DFT results

With hybrid DFT (HSE06), we obtain for cubic perovskite potassium niobate (-0.5% uniaxial strain along [001]) (remark: doubtful: two programs disagree under PBEsol) an imaginary part of the refractive index at 193 nm of 1.224.